Q: What does r²SCANh give for Sr2AgAsI2 (P63/mmc, no. 194)?
A: The magnetic moment is 0.00 μB per formula unit.

Q: What does r2SCAN give for K2NaNpF6 (P21/c, no. 14)?
A: The magnetic moment is 4.0 μB per formula unit.

Q: What does HSE06 give for Na2ZrTeO6 (P21/c, no. 14)?
A: The magnetic moment is 0.00 μB per formula unit.

Task: estimate the r2SCAN result for W7Mn5Zn2Si22 (P4/mmm).
Answer: magnetic moment 0.00 μB per formula unit

Q: What does r2SCAN give for Y2CoSn6 (Cmmm, no. 65)?
A: The magnetic moment is 0.00 μB per formula unit.

Task: estimate the r2SCAN result for LiY2AgO4 (C2, no. 5).
Answer: magnetic moment 0.00 μB per formula unit

Task: estimate the r²SCAN+D3(BJ) result for PuNTe (P4/nmm, no. 129) (remark: another spin order may be lower).
Answer: magnetic moment 3.47 μB per formula unit

Q: What does r²SCAN+rVV10 give for Be3TeSe2 (Imm2, no. 44)?
A: The magnetic moment is 0.00 μB per formula unit.

Q: What does r2SCAN give for IrHgIn3 (Pm-3m, no. 221)?
A: The magnetic moment is 0.00 μB per formula unit.

Q: What does PBEsol+SOC give for Co6CuAu (P2/m, no. 10) (remark: another spin order may be lower)?
A: The magnetic moment is 9.99 μB per formula unit.

Task: estimate the PBEsol result for NaGaVO4 (I-4, no. 82) (remark: another spin order may be lower).
Answer: magnetic moment 1.00 μB per formula unit

Task: estimate the r2SCAN result for Ca4MgIr2ICl (I4/mcm, no. 140) (remark: the magnetic order is undecided).
Answer: magnetic moment 0.47 μB per formula unit